When Ga2AsP(001) covered by RhIn is calculated with r2SCAN meta-GGA, the interface energy per unit area is 0.88 J/m². When Cr5B2 (space group C2/c) is calculated with r2SCAN meta-GGA, the ρ is 6.68 g/cc, the formation energy with respect to competing phases is 225 meV atom⁻¹, the atomization energy per atom is 4.28 eV/atom and the N(EF) is 0.54 per eV per atom. We ran optB88-vdW on Co2Ge2STe3 (space group R3m) (remark: doubtful: it includes the strain energy of another functional's geometry) and found that its E_f is -0.08 eV/atom. We ran HSE06 hybrid DFT on Si(111)/NiSi(101) heterointerface with Ge atoms occupying Si sites (at a coverage of 1.95 × 10¹⁴ atoms cm⁻²) (remark: an idealized interface; the same calculation in r2SCAN failed its lab check) and found that its segregation energy relative to bulk silicon is -0.04 eV, its energy of segregation to the interface from within NiSi is -0.40 eV, its relative solute energy in bulk NiSi (solute in bulk Si taken as zero) is 0.36 eV and its ΔΦBn (doped − undoped) is 0.00 eV. We ran r2SCAN+U+rVV10 on triclinic CsRbFe2Br8 (space group P-1, triclinic) and found that its E_f is -1.14 eV/atom. When rhombohedral Tl2UTe3O12 (space group R-3m, rhombohedral) is calculated with r2SCAN meta-GGA, the average net Bader charge per Tl atom is 0.87 e, the average net Bader charge per U atom is 2.85 e, the average net Bader charge per Te atom is 3.33 e and the average net Bader charge per O atom is -1.22 e. When tetragonal TaNbWMn (space group P4mm, tetragonal) is calculated with r2SCAN meta-GGA, the average net Bader charge per Ta atom is 0.70 e, the average net Bader charge per Nb atom is 0.73 e, the average net Bader charge per W atom is -0.78 e and the average net Bader charge per Mn atom is -0.65 e. When Sr6NiIr (space group C2/m) is calculated with r2SCAN+rVV10, the G-modulus is 11.5 GPa, the elastic modulus is 28.3 GPa, the ν is 0.23, the ρ is 3.96 g/cc, the bulk modulus B is 17.2 GPa and the Ranganathan–Ostoja-Starzewski anisotropy index is 0.38. When a C(100) [Fd-3m]/As2Te3(001) [C2/m] junction is calculated with r2SCAN+rVV10, the shortest nearest-neighbour distance across the interface is 1.85 Å. We ran r2SCAN meta-GGA on monoclinic Si4TeSe7 (space group P2, monoclinic) and found that its E_f is -0.45 eV/atom. When cubic YAg6O8Cl (space group Fm-3m, cubic) is calculated with r2SCAN meta-GGA, the average net Bader charge per Ag atom is 1.05 e, the average net Bader charge per Y atom is 2.29 e, the average net Bader charge per Cl atom is -0.76 e and the average net Bader charge per O atom is -0.98 e. When tetragonal MgRh2Al2 (space group P4/mbm, tetragonal) is calculated with r2SCAN meta-GGA, the Drude plasma frequency is 5.23 eV, the vF,rms is 7.45 ×10⁵ m/s, the resistivity–mean free path product (ρλ) is 14.0 ×10⁻¹⁶ Ω m², the smallest intraband plasma frequency is 4.50 eV, the plasma frequency along the direction where it is highest is 5.56 eV and the ρλ product along the best axis is 13.1 ×10⁻¹⁶ Ω m². We ran r2SCAN+U on a statistically disordered mixed crystal of Ga1.5Fe0.5O3 (space group R-3c, rhombohedral) and found that its atomic volume is 9.8 Å³/atom. When Ti(0001) on ZrO2-ended BaZrO3(001) (cubic perovskite structure) is calculated with r2SCAN+rVV10 (remark: this method failed a lab check: a work of adhesion's change between two substrates), the W_sep is 2.12 J/m², the interfacial work of adhesion (bounded above by 2γ of the metal) is 2.12 J/m² and the Young–Dupré contact angle is 96.7 degrees. We ran r2SCAN meta-GGA on trigonal Y3ScC2Te2 (space group P3m1, trigonal) and found that its E_f is -1.06 eV/atom. When tetragonal cesium octafluororhenate(VII) (CsReF8) (space group P4/nmm, tetragonal) is calculated with r2SCAN meta-GGA, the electron m* (∥ c) is 5.2 m_e.